Task: estimate the r2SCAN+rVV10 result for Hg2CrTa2Se6 (space group C2/m).
Answer: shortest Cr–Se bond length 2.53 angstrom, shortest Ta–Se bond length 2.58 angstrom and NN Hg–Hg separation 3.38 angstrom

Task: estimate the r2SCAN+rVV10 result for Cu3(TeO3)2F2 (space group C2/m).
Answer: shortest Te–O bond length 1.84 angstrom, shortest Cu–F bond length 1.90 angstrom and shortest Cu–O bond length 1.90 angstrom

Q: What does r2SCAN give for Cu3Ti2Nb2O12 (space group C2/m)?
A: The shortest Cu–O bond length is 1.94 angstrom, the shortest Ti–O bond length is 1.97 angstrom and the shortest Nb–O bond length is 1.98 angstrom.

Q: What does r2SCAN+rVV10 give for Rb2SCl4 (space group I4/mmm)?
A: The shortest S–Cl bond length is 2.37 angstrom and the shortest Rb–Cl bond length is 3.32 angstrom.

Q: What does r2SCAN give for Ca2Pt4InAl3 (space group P-4m2)?
A: The shortest Pt–Al bond length is 2.44 angstrom, the shortest Pt–In bond length is 2.64 angstrom and the shortest Ca–Pt bond length is 3.28 angstrom.

Task: estimate the r2SCAN+rVV10 result for Rb3CaGe2Cl9 (space group P-3m1).
Answer: shortest Ge–Cl bond length 2.60 angstrom, shortest Ca–Cl bond length 2.66 angstrom and shortest Rb–Cl bond length 3.69 angstrom

Q: What does r2SCAN give for CaPt2In (space group P6_3/mmc)?
A: The shortest Pt–In bond length is 2.75 angstrom and the shortest Ca–Pt bond length is 3.02 angstrom.

Q: What does r2SCAN give for Y11Mg9Cu4 (space group Cmmm)?
A: The shortest Y–Cu bond length is 2.84 angstrom, the shortest Mg–Cu bond length is 3.09 angstrom and the shortest Y–Mg bond length is 3.22 angstrom.

Task: estimate the r2SCAN result for Mg8Au3Bi2 (space group Cmmm).
Answer: shortest Mg–Au bond length 2.78 angstrom and shortest Mg–Bi bond length 2.95 angstrom

Q: What does r2SCAN give for Ta2Ru3Ge2 (space group R3m)?
A: The shortest Ru–Ge bond length is 2.55 angstrom and the shortest Ta–Ru bond length is 2.56 angstrom.

Q: What does r2SCAN give for BaCa2Mg9 (space group R-3m)?
A: The NN Mg–Mg separation is 3.08 angstrom, the shortest Ca–Mg bond length is 3.62 angstrom and the shortest Ba–Mg bond length is 3.63 angstrom.

Task: estimate the r2SCAN result for Sr2Zn12Al5 (space group R-3m).
Answer: NN Al–Al separation 2.62 angstrom, shortest Zn–Al bond length 2.62 angstrom, NN Zn–Zn separation 2.62 angstrom and shortest Sr–Al bond length 3.21 angstrom

Task: estimate the r2SCAN result for Sc4Ge3 (space group I-43d).
Answer: shortest Sc–Ge bond length 2.73 angstrom

Q: What does r2SCAN give for LuTa3O9 (space group P2_1/m)?
A: The shortest Ta–O bond length is 1.84 angstrom and the shortest Lu–O bond length is 2.26 angstrom.

Task: estimate the r2SCAN+rVV10 result for C11H8Br2 (space group P2_1).
Answer: shortest C–H bond length 1.07 angstrom, NN C–C separation 1.21 angstrom and shortest C–Br bond length 1.90 angstrom

Task: estimate the r2SCAN+rVV10 result for CsGeClF2 (space group P2_1/m).
Answer: shortest Ge–F bond length 1.83 angstrom, shortest Ge–Cl bond length 2.39 angstrom and shortest Cs–F bond length 3.04 angstrom

Q: What does r2SCAN give for NbNi6In (space group P4/mmm)?
A: The shortest Nb–Ni bond length is 2.54 angstrom, the NN Ni–Ni separation is 2.54 angstrom and the shortest Ni–In bond length is 2.59 angstrom.

Q: What does r2SCAN give for Co3ZnIn2 (space group P4/mmm)?
A: The shortest Co–Zn bond length is 2.56 angstrom and the shortest Co–In bond length is 2.69 angstrom.

Task: estimate the r2SCAN+U result for FrCe(SO4)2 (space group P-3).
Answer: shortest S–O bond length 1.45 angstrom, shortest Ce–O bond length 2.38 angstrom and shortest Fr–O bond length 3.33 angstrom

Q: What does r2SCAN+rVV10 give for SnSeS (space group P63mc)?
A: The shortest Sn–S bond length is 2.60 angstrom and the shortest Sn–Se bond length is 2.69 angstrom.

Q: What does r2SCAN give for Sr2AlOsO6 (space group Fm-3m)?
A: The shortest Al–O bond length is 1.90 angstrom, the shortest Os–O bond length is 1.96 angstrom and the shortest Sr–O bond length is 2.73 angstrom.

Q: What does r2SCAN give for YPt5Al2 (space group I4/mmm)?
A: The shortest Pt–Al bond length is 2.58 angstrom and the shortest Y–Pt bond length is 2.90 angstrom.

Task: estimate the r2SCAN result for Ca2Pt2Zn (space group Immm).
Answer: shortest Pt–Zn bond length 2.57 angstrom and shortest Ca–Pt bond length 3.01 angstrom

Q: What does r2SCAN give for Sc3NiIr2 (space group P-3m1)?
A: The shortest Sc–Ni bond length is 2.73 angstrom and the shortest Sc–Ir bond length is 2.75 angstrom.

Q: What does r2SCAN+rVV10 give for MgGa2Se2S2 (space group R-3m)?
A: The shortest Ga–S bond length is 2.18 angstrom, the shortest Ga–Se bond length is 2.46 angstrom and the shortest Mg–S bond length is 2.56 angstrom.

Q: What does r2SCAN+rVV10 give for HgCd2Te3 (space group Cc)?
A: The shortest Cd–Te bond length is 2.82 angstrom and the shortest Hg–Te bond length is 2.83 angstrom.

Q: What does r2SCAN+U give for Cr3Ti2O12 (space group Pbcn)?
A: The shortest Cr–O bond length is 1.63 angstrom and the shortest Ti–O bond length is 1.80 angstrom.

Task: estimate the r2SCAN result for MgHf5Co6 (space group Immm).
Answer: shortest Hf–Co bond length 2.68 angstrom and shortest Mg–Co bond length 2.76 angstrom

Q: What does r2SCAN give for Ba6Ti2Nb10Si8O51 (space group P1)?
A: The shortest Si–O bond length is 1.61 angstrom, the shortest Ti–O bond length is 1.73 angstrom, the shortest Nb–O bond length is 1.80 angstrom and the shortest Ba–O bond length is 2.82 angstrom.

Q: What does r2SCAN+rVV10 give for Na2Mg(H2P2O7)2·4H2O (space group P2_1/m)?
A: The shortest H–O bond length is 0.97 angstrom, the shortest P–O bond length is 1.49 angstrom, the shortest Mg–O bond length is 2.05 angstrom and the shortest Na–O bond length is 2.28 angstrom.

Task: estimate the r2SCAN+U result for NaTlPuBr6 (space group P-31c).
Answer: shortest Pu–Br bond length 2.77 angstrom, shortest Na–Br bond length 2.97 angstrom and shortest Tl–Br bond length 3.31 angstrom

Task: estimate the r2SCAN result for Y2AgF7 (space group R-3m).
Answer: shortest Y–F bond length 2.15 angstrom and shortest Ag–F bond length 2.53 angstrom